First-principles data

[GAM] Mn3Fe7Ni2Pd2 (P4mm): DOS near E_F (about ±0.4 eV) = 0.691 states/eV per atom, spin polarization near E_F = -29.62 %
[HSE06] full-Heusler TiPd2Sn, substitutional Pt on the Pd site, 1/16 substitution: DOS near E_F (about ±0.4 eV) = 0.424 states/eV per atom
[HSE06] Y4PtGa3 (P1), neutral Ga vacancy (site 1 of 3), 32-atom host supercell: DOS near E_F (about ±0.4 eV) = 0.545 states/eV per atom
[HISS] Pd11In5 (P2/m): DOS near E_F (about ±0.4 eV) = 0.201 states/eV per atom
[PBEsol] NaHg (Pm-3m), at 4 GPa: DOS near E_F (about ±0.4 eV) = 0.365 states/eV per atom, enthalpy relative to the Pmma phase = 22.20 meV per atom
[r2SCAN] Fe3Co5Ni2 (Cm): DOS near E_F (about ±0.4 eV) = 0.840 states/eV per atom, spin polarization near E_F = -69.84 %, max. atomic spin moment m_s = 2.746 μ_B
[PBEsol] Ba5YC6 (C2/m), +0.75% uniaxial deformation along [010]: DOS near E_F (about ±0.4 eV) = 1.122 states/eV per atom, E_strain = 0.074 meV per atom, σ_uniaxial (tensile > 0) = 0.173 GPa
[MS0] Co3Ag2Cu3 (Cm): DOS near E_F (about ±0.4 eV) = 0.445 states/eV per atom, spin polarization near E_F = -35.10 %, max. atomic spin moment m_s = 1.881 μ_B
[r2SCAN+SOC] In2B5N6P (R3m), fixed Ga2B5N6P cell: DOS near E_F (about ±0.4 eV) = 0.137 states/eV per atom
[HSE06] YGeS (I4/mmm): DOS near E_F (about ±0.4 eV) = 0.286 states/eV per atom
[rVV10] YCd7Se8 (P4/mmm), far pair: DOS near E_F (about ±0.4 eV) = 0.127 states/eV per atom
[PBEsol] LaCu2O4 (I4_1/a), neutral La vacancy, 28-atom host supercell: DOS near E_F (about ±0.4 eV) = 0.342 states/eV per atom, spin polarization near E_F = 2.82 %, total magnetic moment per cell = 0.268 μ_B, max. atomic spin moment m_s = 0.029 μ_B